{"compound": "Hg4TeSeS2", "space_group": "No. 121", "system": "electrons", "method": "r²SCAN + spin-orbit coupling", "remark": "The undoped crystal's own electrons and holes change the coefficient by 10 μV/K or more up to 10¹⁸ per cm³ at 300 K, up to 10¹⁹ at 600 K and up to 10¹⁹ at 900 K, and the second set's often at heavier doping and lower temperature too. Those values hang on the gap, and on giving electrons and holes the same relaxation time. r2SCAN usually makes a gap too narrow", "Seebeck coefficient S at T = 300 K and doping concentration 1e+18 cm⁻³ [μV K⁻¹]": -74, "Seebeck coefficient S at T = 300 K and doping concentration 1e+19 cm⁻³ [μV K⁻¹]": -72, "Seebeck coefficient S at T = 300 K and doping concentration 1e+20 cm⁻³ [μV K⁻¹]": -23}
{"compound": "ZrHf3Sr4O12", "space_group": "No. 2", "system": "electrons", "method": "HSE06 + spin-orbit coupling", "Seebeck coefficient S at T = 300 K and doping concentration 1e+18 cm⁻³ [μV K⁻¹]": -472, "Seebeck coefficient S at T = 300 K and doping concentration 1e+19 cm⁻³ [μV K⁻¹]": -283, "Seebeck coefficient S at T = 300 K and doping concentration 1e+20 cm⁻³ [μV K⁻¹]": -140, "Seebeck coefficient S at T = 300 K and doping concentration 1e+21 cm⁻³ [μV K⁻¹]": -54}
{"compound": "AgGeSiP3", "space_group": "Cm", "system": "electrons", "method": "r²SCAN + spin-orbit coupling", "remark": "The undoped crystal's own electrons and holes change the coefficient by 10 μV/K or more up to 10²⁰ per cm³ at 300 K, up to 10²⁰ at 600 K and up to 10²⁰ at 900 K, and the second set's often at heavier doping and lower temperature too. Those values hang on the overlap, and on giving electrons and holes the same relaxation time. r2SCAN can close a real gap. HSE06 gives these bands a gap of 0.31 eV", "Seebeck coefficient S at T = 300 K and doping concentration 1e+18 cm⁻³ [μV K⁻¹]": -35, "Seebeck coefficient S at T = 300 K and doping concentration 1e+19 cm⁻³ [μV K⁻¹]": -47, "Seebeck coefficient S at T = 300 K and doping concentration 1e+20 cm⁻³ [μV K⁻¹]": -96, "Seebeck coefficient S at T = 300 K and doping concentration 1e+21 cm⁻³ [μV K⁻¹]": -44}
{"compound": "CuGeAsS", "space_group": "R3m", "system": "electrons", "method": "r²SCAN + spin-orbit coupling", "remark": "The undoped crystal's own electrons and holes change the coefficient by 10 μV/K or more up to 10¹⁹ per cm³ at 300 K, up to 10²⁰ at 600 K and up to 10²⁰ at 900 K, and the second set's often at heavier doping and lower temperature too. Those values hang on the overlap, and on giving electrons and holes the same relaxation time. r2SCAN can close a real gap. HSE06 gives these bands a gap of 0.40 eV", "Seebeck coefficient S at T = 300 K and doping concentration 1e+18 cm⁻³ [μV K⁻¹]": -71, "Seebeck coefficient S at T = 300 K and doping concentration 1e+19 cm⁻³ [μV K⁻¹]": -85, "Seebeck coefficient S at T = 300 K and doping concentration 1e+20 cm⁻³ [μV K⁻¹]": -93, "Seebeck coefficient S at T = 300 K and doping concentration 1e+21 cm⁻³ [μV K⁻¹]": -29}
{"compound": "BaS4O13", "space_group": "No. 15", "system": "electrons", "method": "HSE06 + spin-orbit coupling", "Seebeck coefficient S at T = 300 K and doping concentration 1e+18 cm⁻³ [μV K⁻¹]": -459, "Seebeck coefficient S at T = 300 K and doping concentration 1e+19 cm⁻³ [μV K⁻¹]": -265, "Seebeck coefficient S at T = 300 K and doping concentration 1e+20 cm⁻³ [μV K⁻¹]": -101}
{"compound": "PdCoP", "space_group": "No. 129", "system": "holes", "method": "r²SCAN + spin-orbit coupling", "remark": "The undoped crystal's own electrons and holes change the coefficient by 10 μV/K or more up to 10²¹ per cm³ at 300 K, up to 10²¹ at 600 K and up to 10²¹ at 900 K, and the second set's often at heavier doping and lower temperature too. Those values, of which some even have their sign reversed, hang on the overlap, and on giving electrons and holes the same relaxation time. r2SCAN can close a real gap. HSE06 gives these bands no gap", "Seebeck coefficient S at T = 300 K and doping concentration 1e+18 cm⁻³ [μV K⁻¹]": -29, "Seebeck coefficient S at T = 300 K and doping concentration 1e+19 cm⁻³ [μV K⁻¹]": -29, "Seebeck coefficient S at T = 300 K and doping concentration 1e+20 cm⁻³ [μV K⁻¹]": -29, "Seebeck coefficient S at T = 300 K and doping concentration 1e+21 cm⁻³ [μV K⁻¹]": -12}
{"compound": "RhNaRb2F6", "space_group": "No. 225", "system": "electrons", "method": "HSE06 + spin-orbit coupling", "Seebeck coefficient S at T = 300 K and doping concentration 1e+18 cm⁻³ [μV K⁻¹]": -677, "Seebeck coefficient S at T = 300 K and doping concentration 1e+19 cm⁻³ [μV K⁻¹]": -478, "Seebeck coefficient S at T = 300 K and doping concentration 1e+20 cm⁻³ [μV K⁻¹]": -284, "Seebeck coefficient S at T = 300 K and doping concentration 1e+21 cm⁻³ [μV K⁻¹]": -112}
{"compound": "tetragonal BiOI", "system": "holes", "method": "r²SCAN + spin-orbit coupling", "Seebeck coefficient S at T = 300 K and doping concentration 1e+18 cm⁻³ [μV K⁻¹]": 681, "Seebeck coefficient S at T = 300 K and doping concentration 1e+19 cm⁻³ [μV K⁻¹]": 483, "Seebeck coefficient S at T = 300 K and doping concentration 1e+20 cm⁻³ [μV K⁻¹]": 289, "Seebeck coefficient S at T = 300 K and doping concentration 1e+21 cm⁻³ [μV K⁻¹]": 121}